When rhombohedral EuNi5In (space group R-3m) is calculated with DFT (r2SCAN), the indium electric field gradient (Vzz) is -2.20 ×10²¹ V/m², the EFG asymmetry (In) is 0.00, the In NQCC (absolute value) is 41.1 MHz and the highest nuclear quadrupole resonance frequency of indium is 6.85 MHz. When triclinic Ga3CrTe6 (space group P-1) is calculated with r2SCAN+rVV10, the calculated minimum direct band gap is 0.24 eV. When tetragonal Ti5Ir4Ga (space group P4/mmm) is calculated with DFT (r2SCAN), the N(EF) is 0.97 per eV per atom. We ran hybrid DFT (HSE06) on ZnSnH6 (space group R-3) and found that its calculated energy band gap is 0.00 eV. When the (100) cubic Rb2Pb2Te3 surface (space group I213) is calculated with r2SCAN+rVV10, the ΔE_ads(H2O) with the XC functional of this run is -0.73 eV. When tetragonal YZnGa2Al (space group I-4m2) is calculated with DFT (r2SCAN), the volume is 18.4 Å³/atom. When tetragonal MgLaZn2In (space group I-4m2) is calculated with DFT (r2SCAN), the volume is 22.5 Å³/atom. We ran DFT (r2SCAN) on BaPtO3 (space group P63mc) and found that its incompressibility is 71 GPa. We ran DFT (r2SCAN) on alpha-quartz-type GaAsO4 (space group P3121) (at 600 K) and found that its a-axis κph within one 100 nm crystallite is 1.4 W/(m·K), its intragranular κ_lat along the b axis (grain size 100 nm) is 1.4 W/(m·K) and its phonon thermal conductivity in the c direction inside one 100 nm grain is 2.3 W/(m·K). We ran r2SCAN + SOC on mobile holes (h⁺) in cubic Lu3TlC (space group Pm-3m) (remark: The undoped crystal's own electrons and holes change the coefficient by 10 μV/K or more up to 10²⁰ per cm³ at 300 K, up to 10²⁰ at 600 K and up to 10²¹ at 900 K, and the second set's often at heavier doping and lower temperature too. Those values, of which some even have their sign reversed, hang on the overlap, and on giving electrons and holes the same relaxation time. r2SCAN can close a real gap. HSE06 gives these bands no gap) and found that its Seebeck coefficient at 900 K and a carrier concentration of 1e+18 cm⁻³ is -36 uV/K, its Seebeck coefficient at 900 K and a carrier concentration of 1e+19 cm⁻³ is -34 uV/K, its Seebeck coefficient at 900 K and a carrier concentration of 1e+20 cm⁻³ is -8 uV/K and its Seebeck coefficient at 900 K and a carrier concentration of 1e+21 cm⁻³ is 112 uV/K. When inverse Heusler Fe2RuGe is calculated with DFT (r2SCAN), the real relative permittivity (n² − k²) at 633 nm is -4.6 and the optical dielectric constant (imaginary part, 633 nm) is 39. We ran PET-OMat-S (machine-learned potential) on orthorhombic Nb3WSn2 (space group Amm2) and found that its incompressibility is 155 GPa. We ran DFT (r2SCAN) on the (201) tetragonal Fe4Rh3Pd surface (space group P4/mmm) and found that its E_surf is 1.90 J/m2. When MgAlB4 (space group Pbam) is calculated with DFT (r2SCAN), the ρλ along the worst axis is 48.2 ×10⁻¹⁶ Ω m². We ran DFT (r2SCAN) on Zr3GeCN (space group P-3m1) and found that its incompressibility is 181 GPa. When tetragonal Cu2IBr (space group I-42d) is calculated with r2SCAN+rVV10 shifted to the HSE06 gap, the refractive index for 589 nm light polarised normal to the c axis is 2.34 and the index of refraction along c at a wavelength of 589 nm is 2.35.